DFT results

crystal	symmetry	case	theory	result
CaHg	Cmcm	on the lattice of CaZn	HSE06	density of states N(E) averaged over approximately EF ± 0.2 eV 0.547 states/eV per atom; mean Fermi velocity ⟨vF⟩ 5.759 10⁵ m/s
CuSnSb	Pmn21	-	LDA	density of states N(E) averaged over approximately EF ± 0.2 eV 0.413 states/eV per atom
Hf2MoGa2	P4/mbm	-	mBEEF	density of states N(E) averaged over approximately EF ± 0.2 eV 0.539 states/eV per atom
Pd2SnSe3	P-3m1, #164	(0001) face, t_film = 15.0 Å	HISS	density of states N(E) averaged over approximately EF ± 0.2 eV 0.406 states/eV per atom
Ca3Zn2Si4	C2/m	(010) surface, 8.2 Å film	r2SCAN+rVV10	density of states N(E) averaged over approximately EF ± 0.2 eV 0.363 states/eV per atom
ScMoSnN	P-6m2, #187	-	r2SCAN	density of states N(E) averaged over approximately EF ± 0.2 eV 0.390 states/eV per atom
SrLa2Al2	Cmmm	-	mBEEF	density of states N(E) averaged over approximately EF ± 0.2 eV 1.026 states/eV per atom
D019 MoCo3	P63/mmc, #194	-	HSE12s	density of states N(E) averaged over approximately EF ± 0.2 eV 0.233 states/eV per atom; spin polarization near EF -22.06 %; largest local magnetic moment (spin contribution) 2.584 μ_B